With r²SCAN, we obtain for hexagonal SrGaGe [#187] an absorptive part of the interband relative permittivity at 3 eV of 10 and an absorptive part of the interband relative permittivity at 5 eV of 6.4. With r²SCAN shifted to the HSE06 gap+SOC, we obtain for monoclinic HgPoCl [#12] a refractive index at 589 nm for light polarized along b of 2.91, a n(589 nm) at 36° from c of 2.55 and a refractive index for 589 nm light polarised at an angle of 42° to the a-axis of 3.57. Calculations on Ba(110) on a NbB(111) (CrB structure) substrate with r²SCAN+rVV10 yield a W_sep of 1.85 J m-2, an adhesion work (no more than twice the surface energy of the metal) of 0.80 J m-2, a θc of 0 degrees and an interfacial distance of 2.49 Å. With r²SCAN+SOC, we obtain for the point defect In(Mg) in cubic MgHfNiZn [#216] (on 1 of 8 sublattice sites) an electronic density of states near the Fermi level (within about 0.4 eV) of 0.446 states/eV per atom. Calculations on a disordered solid solution of B0.927Ga0.073As [#216] with r²SCAN yield a volume per atom of 14 Å³ per atom. With HSE06+SOC, we obtain for hole-type charge carriers in orthorhombic Ba2YGeS5 [#36] a S (600 K, doping 1e+18 cm⁻³) of 0 μV/K, a S (600 K, doping 1e+19 cm⁻³) of 0 μV/K, a S (600 K, doping 1e+20 cm⁻³) of -1 μV/K and a S (600 K, doping 1e+21 cm⁻³) of -3 μV/K. Calculations on cubic tin disulfide (SnS2) [#227] with r²SCAN yield an average energy of the polar longitudinal-optic modes of 33 meV. Calculations on triclinic C15H14N3O2Pd [#2] with HSE yield a calculated VBM–CBM gap of 2.5 eV. Calculations on tetragonal ordered Ta0.5Nb0.5Pd [#123] with PET-OMat-S (machine-learned potential) yield a minimum optical phonon frequency ω_min at the Γ point (imaginary modes negative) of 84.55 cm⁻¹. With MACE-MPA-0 (machine-learned potential), we obtain for tetragonal Ti5Ru4Al [#123] a minimum optical phonon frequency ω_min at the Γ point (imaginary modes negative) of 65.48 cm⁻¹. Calculations on Y4In3Al [P4/mmm] with r²SCAN yield a bare intraband plasma frequency ħω_p of 3.49 eV, a smallest eigenvalue of the unscreened plasma frequency tensor of 2.87 eV, a lowest plasmon energy of 12.68 eV, a localized surface plasmon resonance quality factor −ε1/ε2 at 633 nm of 0.13, a solar-weighted absorptance of an optically thick sample of 40 % and a visible transmittance T_vis at a film thickness of 10 nm of 18 %. With LAK, we obtain for NaCl-type sodium iodide a heat of formation of -1.4 eV per atom. When it is measured, the formation enthalpy is -287.8 kJ/mol (298 K). Calculations on a (10-10) slab of hexagonal InAl2N3 [#186] with r²SCAN yield a surface ionization potential of 4.7 eV. With HSE, we obtain for ErYCBr2 [P3m1] (remark: 4f levels left out) a calculated VBM–CBM gap of 1.5 eV. Calculations on tetragonal ordered Pd2Ge0.5Si0.5 [#123] with PBEsol+DMFT yield a maximum PM-phase persistent d-shell moment of 0.000 μB, a largest instantaneous d-shell moment m_inst of 0.756 μB and a m*/m_band of 1.020. With r²SCAN, we obtain for a (110) slab of monoclinic BaInNbO5 [#15] (O-terminated, with Ba beneath) an E_surf of 0.8 J m-2. With r²SCAN+rVV10 with HSE06 band edges, we obtain for Pnma YScO3(001) on F-43m InSb(110) a VBM of YScO3 relative to InSb of -2.92 eV and a CBM of YScO3 relative to InSb of 3.30 eV. With r²SCAN+rVV10, we obtain for tetragonal cadmium silicon arsenide (CdSiAs2) [#112] a magnetization M of 0.0 Bohr magnetons per atom. With HSE, we obtain for tetragonal Hg4CdF12 [#139] a calculated VBM–CBM gap of 0.0 eV. With r²SCAN, we obtain for hexagonal Zr2Cu3Zn [#194] a modulus of the copper nuclear quadrupole coupling e²Qq/h of 4.27 MHz, a highest Cu NQR frequency of 2.31 MHz, a Zn-site Vzz of 0.98 ×10²¹ V/m², an asymmetry parameter of the electric field gradient at Zn of 0.00, a modulus of the zinc nuclear quadrupole coupling e²Qq/h of 2.90 MHz and a highest Zn NQR frequency of 0.870 MHz. Calculations on monoclinic CsLiSnBr4Cl2 [#5] ((001) biaxial strain, ε = -1%) with PET-MAD-S 1.6 (machine-learned potential) yield a volume per atom of 35 Å³ per atom. With HSE, we obtain for the point defect Sn(P) in tetragonal BeSnP2 [#122] a transition level ε(+/0) measured from the VBM of 0.37 eV, a transition level ε(+/0) measured down from the CBM of 1.27 eV, a transition level ε(0/−) measured from the VBM of 0.88 eV and a transition level ε(0/−) measured down from the CBM of 0.76 eV. With r²SCAN+SOC, we obtain for triclinic YPSe3S [#2] an intrinsic σ/τ along the most conductive axis at 900 K of 0.00031 ×10¹⁸ per Ω m s, an undoped electrical conductivity over relaxation time along the second principal axis at 900 K of 0.00012 ×10¹⁸ per Ω m s and an undoped conductivity-to-relaxation-time ratio in the third most conductive principal direction at 900 K of 5.5e-05 ×10¹⁸ per Ω m s. Calculations on a (110) slab of tetragonal TiNbN2 [#123] with r²SCAN+rVV10 yield a WF of 3.0 eV.